Crystal & Space group & Functional & Result \\
\hline
URbTeSe & R3m, No. 160 & r²SCAN+rVV10 & unit cell volume (hexagonal axes) 428.0 Å³; number of formula units Z 3 \\
β-HgS & F-43m & r²SCAN+rVV10 & unit cell volume (8 atoms) 204.9 Å³ \\
CaBa$_2$B$_2$O$_6$ & C2/m, No. 12 & PET-OMAD-S (machine-learned potential) & unit cell volume (Z = 2) 298.7 Å³ \\
Al$_2$In$_4$N$_5$As & P3m1, No. 156 & vdW-DF3-opt2 & unit cell volume (12 atoms) 188.3 Å³; volume per atom 15.70 Å³ \\